When cubic MgPdTe [#216] is calculated with HSE06 with spin-orbit coupling, the bandgap calculated using HSE06 with SOC is 0.00 eV and the signed inversion gap at the HSE06 level (positive if normal, negative if inverted) is -1.31 eV.